Computed values

B1 Cs2 K1 P2 (space group C2/m) by r2SCAN+rVV10 => rms displacement u$_{rms}$ of B along [100] at T = 298 K 0.174 Å, rms displacement u$_{rms}$ of B along [010] at T = 298 K 0.137 Å, square root of the c-axis mean-square displacement (MSD) of B at 298 K 0.145 Å, rms displacement u$_{rms}$ of P along [100] at T = 298 K 0.190 Å, rms displacement u$_{rms}$ of P along [010] at T = 298 K 0.177 Å, square root of the c-axis mean-square displacement (MSD) of P at 298 K 0.172 Å
Ca3 Mn1 Ni1 O6 (space group R$\bar{3}$c) by r2SCAN+U => square root of the c-axis mean-square displacement (MSD) of Ca at 298 K 0.074 Å, Ca RMS displacement ⊥ c at 298 K 0.074 Å, square root of the c-axis mean-square displacement (MSD) of Ni at 298 K 0.063 Å, Ni RMS displacement ⊥ c at 298 K 0.081 Å, square root of the c-axis mean-square displacement (MSD) of Mn at 298 K 0.054 Å, Mn RMS displacement ⊥ c at 298 K 0.056 Å